Calculated properties

crystal & space group & method & result & experiment \\
\hline
TlI-type AgCl & - & r²SCAN & ΔHf -0.61 eV per atom & AgCl (cubic, Fm-3m): formation enthalpy -127 kJ/mol (293 K) \\
AuGaSn₂ & R3m & r²SCAN & Vzz(Ga) 1.16 ×10²¹ V/m²; ηQ(Ga) 0.00; magnitude of e²qQ/h at the Ga site 4.79 MHz; highest Ga NQR frequency 2.40 MHz & - \\